Calculations on Ca vacancy migration in antiperovskite Ca3BiN (ion charge: 2, path: the easiest) with r²SCAN on a learned potential's paths yield a migration barrier of 0.90 eV.
Calculations on P-3m1 Ta2C(10-10) on I41md NbP(001) with r²SCAN+rVV10 yield a shortest distance across of 2.08 Å.
Calculations on La5Sn2OSe [P4/mmm, tetragonal] with r²SCAN+rVV10 yield a theoretical band gap of 0.00 eV.
Calculations on Ti3Ge [Pm-3n, cubic] with optB88-vdW yield a density of states within about 0.2 eV of the Fermi level of 1.561 states/eV per atom.
With r²SCAN+rVV10, we obtain for Pd3S(001) on top of tetragonal ZrO2(100) (remark: this method failed a lab check: work of separation) a work of separation of 1.56 J/m².
With MACE-MPA-0+D3(BJ) (machine-learned potential), we obtain for ZnAl2SnN4 [I-4, tetragonal] a lowest optical phonon at the zone centre (negative if imaginary) of 164.2 cm⁻¹.
With DFT-HSE06, we obtain for a neutral Se-on-In antisite (site 7 of 8) in a sheet of In8Te2Se3S3 (32-atom cell) a net spin moment of the cell of 1 μB and a largest spin moment on one atom of 0.339 μB.
Calculations on SrRh2Ge [Cmcm, orthorhombic] with DFT-r2SCAN yield an interband ε2 (0.5 eV) of 58, an interband ε2 (0.75 eV) of 46, an interband ε2 (1 eV) of 39, an interband ε2 (1.25 eV) of 29, an interband ε2 (1.5 eV) of 21 and an interband ε2 (2 eV) of 14.